According to PET-OMat-S (machine-learned potential), rock-salt LiF (-0.5% biaxial strain in the (111) plane) has an E_strain of 0.196 meV/atom and a mean in-plane stress σ∥ (positive = tensile) of -0.748 GPa. At the DFT (LDA) level, a sheet of ZrSnSe4 (space group P2/m, No. 10) (2 layers) shows a cleaving energy of 0.27 J/m². According to DFT-PBEsol, NbTaN2 (space group P-3m1, No. 164) (on the lattice of HfTaN2) has a mean nearest-neighbor separation of 2.241 Å and a mean distance between the niobium site and the 6 closest atoms of 2.274 Å. At the VASP (PBEsol) level, germanium–silicon with 40% silicon content, grown at 750 °C and doped with gallium to 10^19.6 atoms/cm³ (remark: an upper limit) shows a common logarithm of the compensating charge per cubic centimetre of 12. According to DFT (r2SCAN), KCuFe2Se4 (space group P2/c) has a heat of formation of -0.66 eV per atom. At the DFT-PBEsol level, LaAgSb2 (space group P4/nmm) (at 2 GPa) shows a relative volume variation of -2.668 %. According to DFT (r2SCAN), Cs2RhH5 (space group Cmcm, No. 63) has a mass per unit volume of 3.38 g/cc and a cohesive energy of the solid of 2.56 eV per atom. At the DFT (r2SCAN) level, Mg2Al2O5 (space group P21, No. 4) shows a volume of 12.4 Å³/atom.